First-principles data

MoAgCl6 [R-3] by HSE06 (remark: doubtful: the run may have ended in a false, metastable or unconverged electronic or spin state) -> calculated energy gap 0.00 eV
La2Sc2CSb2 [I4/mmm] by r²SCAN -> shortest Sc–C distance 2.30 Å, shortest La–C distance 2.69 Å, shortest Sc–Sb distance 3.12 Å